HoNiSb (F-43m), electrons by r2SCAN + spin-orbit coupling (remark: The undoped crystal's own electrons and holes change the coefficient by 10 μV/K or more up to 10¹⁹ per cm³ at 600 K and up to 10²⁰ at 900 K, and the second set's often at heavier doping and lower temperature too. Those values, of which some even have their sign reversed, hang on the gap, and on giving electrons and holes the same relaxation time. In the DFT code and without spin-orbit coupling, HSE06 gives these bands a gap of 0.44 eV) => Seebeck coefficient at 900 K and a carrier concentration of 1e+18 cm⁻³ 19 μV K⁻¹, Seebeck coefficient at 900 K and a carrier concentration of 1e+19 cm⁻³ -62 μV K⁻¹, Seebeck coefficient at 900 K and a carrier concentration of 1e+20 cm⁻³ -295 μV K⁻¹, Seebeck coefficient at 900 K and a carrier concentration of 1e+21 cm⁻³ -147 μV K⁻¹
(1 0 0) InAg4Au surface (Cmmm, orthorhombic), 8.2 Å thick layer by r²SCAN => average nearest-neighbor distance ⟨d_NN⟩ 2.881 Å, slab thickness between the outermost nuclei 6.533 Å, minimum nearest-neighbour distance 2.834 Å
yttrium oxyfluoride (P2_1/c, monoclinic), 600 K by r²SCAN => frequency at 50% cumulative lattice thermal conductivity 94 1/cm, frequency at 90% cumulative lattice thermal conductivity 396 1/cm
Al2NbZr (P4/mmm, tetragonal) by r²SCAN => R(450 nm) 47 %, R(550 nm) 45 %, R(633 nm) 52 %, R(650 nm) 55 %
Bi3LaO4Cl4 (Amm2, orthorhombic) by r2SCAN shifted to the HSE06 gap + spin-orbit coupling => RI at 589 nm (along a) 2.44, n (E ∥ b, λ = 589 nm) 2.43, n_c(589 nm) 2.25
AlAu3Y4 (Pmm2, orthorhombic) by r²SCAN => DOS at the Fermi level 0.73 per eV per atom
Ag3O (P-31m), electrons by r2SCAN + spin-orbit coupling (remark: The undoped crystal's own electrons and holes change the coefficient by 10 μV/K or more up to 10²⁰ per cm³ at 300 K, up to 10²¹ at 600 K and up to 10²¹ at 900 K, and the second set's often at heavier doping and lower temperature too. Those values hang on the overlap, and on giving electrons and holes the same relaxation time. r2SCAN can close a real gap. HSE06 gives these bands no gap) => highest power factor normalised by the relaxation time at 300 K 1.9 ×10¹⁰ W/(m K² s), highest power factor normalised by the relaxation time at 600 K 6.4 ×10¹⁰ W/(m K² s), highest power factor normalised by the relaxation time at 900 K 12 ×10¹⁰ W/(m K² s)
CaLaCo4B4 (P4/mmm) by r²SCAN => worst-axis resistivity scaling figure of merit ρ_0 × λ 21.8 ×10⁻¹⁶ Ω m²